Computed values

## Bi1 C1 Si1 Y4 (Cmcm)
r²SCAN results
energy above hull: 41 meV/atom
cohesive energy: 5.17 eV/atom
states at Fermi level: 0.55 per eV per atom
unenhanced Sommerfeld coefficient: 9.03 mJ/(mol K²)
density: 5.71 g/cm³
formation energy with spin-orbit coupling: -0.724 eV/atom

## EuAu2GeSi (I4mm)
r²SCAN results
energy above hull: 0.0 meV/atom
cohesive energy: 4.08 eV/atom
states at Fermi level: 0.47 per eV per atom
unenhanced Sommerfeld coefficient: 5.50 mJ/(mol K²)
density: 10.75 g/cm³
formation energy with spin-orbit coupling: -0.580 eV/atom

## ordered Zr0.5Ti0.5Fe (P4/mmm)
PBEsol+DMFT results
electronic heat capacity coefficient γ: 2.406 mJ/(mol K²)

## ScRu2GeSi (I4mm)
PBEsol+DMFT results
electronic heat capacity coefficient γ: 6.500 mJ/(mol K²)

## As1 Ni1 Pu1 (P63/mmc)
r²SCAN results
energy above hull: 0.0 meV/atom
cohesive energy: 4.56 eV/atom
states at Fermi level: 0.36 per eV per atom
unenhanced Sommerfeld coefficient: 2.52 mJ/(mol K²)
density: 11.11 g/cm³
formation energy with spin-orbit coupling: -0.950 eV/atom

## La5Pt2Ag (I4/mcm)
r²SCAN results
energy above hull: 36 meV/atom
cohesive energy: 4.96 eV/atom
states at Fermi level: 0.97 per eV per atom
unenhanced Sommerfeld coefficient: 18.32 mJ/(mol K²)
density: 8.45 g/cm³
formation energy with spin-orbit coupling: -0.716 eV/atom

## SrAuSi3 (I4mm)
r²SCAN results
energy above hull: 77 meV/atom
cohesive energy: 4.22 eV/atom
states at Fermi level: 0.24 per eV per atom
unenhanced Sommerfeld coefficient: 2.85 mJ/(mol K²)
density: 6.31 g/cm³
formation energy with spin-orbit coupling: -0.398 eV/atom
expt.: Sommerfeld coefficient = 6 mJ/(mol K²) (BaNiSn3 type, polycrystal, specific heat)

## Mg8 Ni2 Pd1 (C2/m)
r²SCAN results
energy above hull: 66 meV/atom
cohesive energy: 2.62 eV/atom
states at Fermi level: 0.39 per eV per atom
unenhanced Sommerfeld coefficient: 10.1 mJ/(mol K²)
density: 3.61 g/cm³

## Bi1 F1 O1 (Pnma)
r2SCAN+rVV10 results
vibrational entropy (50 K): 10.5 J/(mol K)
vibrational entropy (100 K): 30.3 J/(mol K)
vibrational entropy (200 K): 63.9 J/(mol K)
vibrational entropy (298 K): 88.5 J/(mol K)
vibrational entropy (600 K): 137.4 J/(mol K)
vibrational entropy (1000 K): 174.6 J/(mol K)

## N1 S3 Y3 (Pnma)
r²SCAN results
isochoric heat capacity (50 K): 32.9 J/(mol K)
isochoric heat capacity (100 K): 86.1 J/(mol K)
isochoric heat capacity (200 K): 136.5 J/(mol K)
isochoric heat capacity (298 K): 154.7 J/(mol K)
isochoric heat capacity (600 K): 168.7 J/(mol K)
isochoric heat capacity (1000 K): 172.2 J/(mol K)

## Co1 P1 Ta2 (Amm2)
PBEsol+DMFT results
electronic heat capacity coefficient γ: 11.012 mJ/(mol K²)

## Ga6 N1 Nb10 (P-31m)
r²SCAN results
energy above hull: 0.0 meV/atom
cohesive energy: 5.64 eV/atom
states at Fermi level: 0.37 per eV per atom
unenhanced Sommerfeld coefficient: 15.0 mJ/(mol K²)
density: 8.31 g/cm³

## Mo1 S1 Te3 W1 (P3m1)
PBEsol+DMFT results
electronic heat capacity coefficient γ: 0.666 mJ/(mol K²)

## Sc2MgAu3 (P-3m1)
r²SCAN results
energy above hull: 2 meV/atom
cohesive energy: 4.15 eV/atom
states at Fermi level: 0.53 per eV per atom
unenhanced Sommerfeld coefficient: 7.56 mJ/(mol K²)
density: 10.4 g/cm³
formation energy with spin-orbit coupling: -0.831 eV/atom

## Ce1 Pa1 Rb2 S4 (P2/m)
r2SCAN+rVV10 results
energy above hull: 40 meV/atom
cohesive energy: 5.05 eV/atom
states at Fermi level: 0.42 per eV per atom
unenhanced Sommerfeld coefficient: 7.92 mJ/(mol K²)
density: 4.85 g/cm³
formation energy with spin-orbit coupling: -1.901 eV/atom

## N4 Ti1 V2 W1 (P3m1)
PBEsol+DMFT results
electronic heat capacity coefficient γ: 5.856 mJ/(mol K²)

## double perovskite La2ZnTiO6
first-order quasi-harmonic phonons in HSE06 (with r2SCAN's k-mesh correction) results
Reuss bulk modulus at 300 K by HSE06: 155.9 GPa
mean linear thermal expansion from 300 to 1000 K by HSE06: 10.8 10⁻⁶/K
mean linear thermal expansion at 300 K by HSE06: 9.6 10⁻⁶/K
mean Grüneisen parameter at 300 K by HSE06: 1.67
heat capacity at constant pressure at 300 K by HSE06: 207 J/(mol K)
thermal pressure coefficient at 300 K by HSE06: 4.56 MPa/K

## C1 Co1 Cr1 Si2 Y2 (Cm)
r²SCAN results
energy above hull: 11 meV/atom
cohesive energy: 5.40 eV/atom
states at Fermi level: 0.40 per eV per atom
unenhanced Sommerfeld coefficient: 6.51 mJ/(mol K²)
density: 5.35 g/cm³

## pyrochlore Y2Ge2O7
r2SCAN, harmonic results
ratio of the lowest phonon gap's upper edge to its lower (1 if there is no gap) by r2SCAN: 1
zero-point energy by r2SCAN: 72.1 meV per atom
vibrational entropy at 298 K by r2SCAN: 184 J/(mol K)

## Al2 Ga2 Hf3 O16 Sn2 (C2/m)
r2SCAN, harmonic, at constant volume results
harmonic heat capacity at 298 K by r2SCAN: 458 J/(mol K)

## Hf6 In2 Pd1 (P-62m)
r²SCAN results
energy above hull: 17 meV/atom
cohesive energy: 5.53 eV/atom
states at Fermi level: 0.71 per eV per atom
unenhanced Sommerfeld coefficient: 15.12 mJ/(mol K²)
density: 12.17 g/cm³
formation energy with spin-orbit coupling: -0.305 eV/atom

## C8H18Cl4Si2 (P-1)
r2SCAN+rVV10 results
vibrational entropy (50 K): 64 J/(mol K)
vibrational entropy (100 K): 150 J/(mol K)
vibrational entropy (200 K): 301 J/(mol K)
vibrational entropy (298 K): 419 J/(mol K)
vibrational entropy (600 K): 704 J/(mol K)
vibrational entropy (1000 K): 986 J/(mol K)

## A15 Mo3Al (Pm-3n)
PBEsol+DMFT results
electronic heat capacity coefficient γ: 4.536 mJ/(mol K²)

## Sr2Pd3AuBi4 (P-4m2)
r2SCAN+rVV10 results
energy above hull: 41 meV/atom
cohesive energy: 3.71 eV/atom
states at Fermi level: 0.41 per eV per atom
unenhanced Sommerfeld coefficient: 9.7 mJ/(mol K²)
density: 9.88 g/cm³
formation energy with spin-orbit coupling: -0.546 eV/atom

## (1 0 0) Ag2 Ni1 O2 Se2 Sr2 surface (I4/mmm), 5.9 Å slab
PBEsol+DMFT results
electronic heat capacity coefficient γ: 4.032 mJ/(mol K²)

## RuAl2 (P4/mmm)
PBEsol+DMFT results
electronic heat capacity coefficient γ: 2.706 mJ/(mol K²)

## Ir1 Mo2 Ni1 (Pmmm)
PBEsol+DMFT results
electronic heat capacity coefficient γ: 8.492 mJ/(mol K²)

## La1 Pt1 Si2 (Cmcm)
r²SCAN results
vibrational entropy (50 K): 12.0 J/(mol K)
vibrational entropy (100 K): 40.4 J/(mol K)
vibrational entropy (200 K): 89.6 J/(mol K)
vibrational entropy (298 K): 124.4 J/(mol K)
vibrational entropy (600 K): 191.2 J/(mol K)
vibrational entropy (1000 K): 241.2 J/(mol K)

## Al1 Pd5 Sc2 (Pbam)
r²SCAN results
energy above hull: 0.0 meV/atom
cohesive energy: 4.95 eV/atom
states at Fermi level: 0.69 per eV per atom
unenhanced Sommerfeld coefficient: 13.12 mJ/(mol K²)
density: 8.54 g/cm³

## Ba3CaRh2O9 (C2/c)
r²SCAN results
energy above hull: 0.0 meV/atom
cohesive energy: 5.12 eV/atom
states at Fermi level: 0.32 per eV per atom
unenhanced Sommerfeld coefficient: 11.4 mJ/(mol K²)
density: 6.06 g/cm³

## orthorhombic NiGe
PBEsol+DMFT results
electronic heat capacity coefficient γ: 1.430 mJ/(mol K²)

## Ir1 La2 Zn1 (P21/m)
r²SCAN results
energy above hull: 16 meV/atom
cohesive energy: 4.72 eV/atom
states at Fermi level: 0.84 per eV per atom
unenhanced Sommerfeld coefficient: 7.92 mJ/(mol K²)
density: 8.69 g/cm³
formation energy with spin-orbit coupling: -0.595 eV/atom